Computed values

We ran r2SCAN meta-GGA on CsBiO2 (P4mm) and found that its mean atomic volume is 23.5 Å³/atom.
We ran HSE06 hybrid DFT on CrOF (I4/m) and found that its calculated direct band gap is 3.76 eV.
We ran HSE06 hybrid DFT on CsAgO2 (Cmcm) and found that its calculated band gap is 2.77 eV.
When zinc-blende cadmium sulfide (+1% biaxial strain in the (111) plane) is calculated with DFT (PBEsol), the bulk modulus B is 58 GPa. As measured, unstrained CdS (wurtzite, P63mc) has a bulk modulus of 62.7 GPa.